Calculated properties

According to r²SCAN, tetragonal Ta5GeSi2 [I4/mcm] has a magnetic moment per formula unit of 0.00 μB.
According to r2SCAN+rVV10, rhombohedral Ta2SnLiS4 [R-3m] has a magnetic moment per formula unit of 0.00 μB.
According to HSE, rhombohedral CsTaB2O6 [R-3m] has a magnetic moment per formula unit of 0.00 μB.
At the r2SCAN+rVV10 level, monoclinic Zn2MgCl6 [C2/c] shows a magnetic moment per formula unit of 0.00 μB.
At the r2SCAN+U+rVV10 level, Mn(BF4)F2 [P-1] (remark: the magnetic order is undecided) shows a magnetic moment per formula unit of 4.0 μB.
At the r2SCAN+U level, monoclinic Rh15Ni8CuO32 [Cm] (remark: the magnetic order is undecided) shows a magnetic moment per formula unit of 2.00 μB.
According to r²SCAN, rhombohedral AgFeNa3H6 [R-3m] has a magnetic moment per formula unit of 0.00 μB.
At the GGA-PBEsol level, tetragonal TbSBr [P4/nmm] (remark: another spin order may be lower) shows a magnetic moment per formula unit of 5.98 μB.
At the r2SCAN+rVV10 level, hexagonal TiHf2N [P63/mmc] (remark: the magnetic order is undecided) shows a magnetic moment per formula unit of 0.00 μB.
At the r²SCAN level, monoclinic AlBeH5 [P21] shows a magnetic moment per formula unit of 0.00 μB.
At the r2SCAN+rVV10 level, monoclinic Ta2SiTe4 [P21/c] shows a magnetic moment per formula unit of 0.00 μB.
At the LDA level, MnO2 [Fd-3m] (remark: other calculations of this phase find no net moment) shows a magnetic moment per formula unit of 2.98 μB.
At the r2SCAN+U level, monoclinic Fr2VOF4·H2O [C2/c] shows a magnetic moment per formula unit of 1.00 μB.
At the r²SCAN level, Hf3O [R-3c] shows a magnetic moment per formula unit of 0.00 μB.
According to r2SCAN+rVV10, monoclinic HfMgRb2O4 [P2/m] has a magnetic moment per formula unit of 0.00 μB.
According to r²SCAN, Th3Si2 [P4/mbm] has a magnetic moment per formula unit of 0.00 μB.
According to r²SCAN, trigonal Al2MgSe4 [P-3m1] has a magnetic moment per formula unit of 0.00 μB.
At the HSEsol level, orthorhombic Co4Eu2AsP3 [Amm2] (remark: another spin order may be lower) shows a magnetic moment per formula unit of 17.75 μB.
At the r2SCAN+rVV10 level, tetragonal Pb2SnO4 (lead-tin yellow type I) [P42/mbc] shows a magnetic moment per formula unit of 0.00 μB.
At the r²SCAN level, orthorhombic CoTa [Pnma] shows a magnetic moment per formula unit of 0.00 μB.
At the r²SCAN level, cubic Tl2Ir2O7 (thallium iridate) [Fd-3m] shows a magnetic moment per formula unit of 2.00 μB.
At the r²SCAN level, monoclinic Cr2Y2C3 [C2/m] shows a magnetic moment per formula unit of 0.00 μB.
At the r²SCAN level, orthorhombic CuLi2 [Fmmm] shows a magnetic moment per formula unit of 0.00 μB.
At the r2SCAN+rVV10 level, CdGaPS [R3m] shows a magnetic moment per formula unit of 0.00 μB.
According to optB86b-vdW+SOC, trigonal Fe2SrSe6 [P-31m] (remark: another spin order may be lower) has a magnetic moment per formula unit of 1.73 μB.
At the r2SCAN+U level, monoclinic NaLiNiPO4F [P21/c] shows a magnetic moment per formula unit of 2.00 μB.
At the r²SCAN level, orthorhombic AlHg2CsF6 [Imma] shows a magnetic moment per formula unit of 0.00 μB.
At the GGA-PBEsol level, Zr6Pt2Pb [I4/mcm] shows a magnetic moment per formula unit of 0.00 μB.
According to r²SCAN, hexagonal ZrOS (zirconium oxysulfide) [P-62m] has a magnetic moment per formula unit of 0.00 μB.
According to GGA-PBEsol, trigonal Sm6O6TeS2 [P-31m] (remark: another spin order may be lower) has a magnetic moment per formula unit of 30.0 μB.
At the r²SCAN level, orthorhombic V4Ti2N5 [Cmmm] shows a magnetic moment per formula unit of 0.00 μB.
According to r²SCAN, tetragonal PaLuO4 [P4/mmm] has a magnetic moment per formula unit of 0.00 μB.